| Formula | Symmetry | Functional | Result |
|---|---|---|---|
| Be(NO3)F | I212121 | an optimally tuned hybrid (PBE-based) | offset of the lowest direct gap above the band gap, calculated with the optimally tuned hybrid 0.35 eV; tuned short-range exact-exchange mixing parameter 48.0 %; spread of the Wannier function used for tuning 2.12 Å² |
| tetragonal rubidium lead trichloride | No. 107 | an optimally tuned hybrid (PBE-based, with a spin-orbit correction) | offset of the lowest direct gap above the band gap, calculated with the optimally tuned hybrid 0.00 eV |
| SrSn(PO4)2 | C2/c | an optimally tuned hybrid (PBE-based, with a spin-orbit correction) | offset of the lowest direct gap above the band gap, calculated with the optimally tuned hybrid 0.23 eV |
| TiSn2O6 | Cmm2 | an optimally tuned hybrid (PBE-based, with a spin-orbit correction) | offset of the lowest direct gap above the band gap, calculated with the optimally tuned hybrid 0.00 eV |
| Hf2ON2 | P1 | an optimally tuned hybrid (PBE-based, with a spin-orbit correction) | offset of the lowest direct gap above the band gap, calculated with the optimally tuned hybrid 0.18 eV |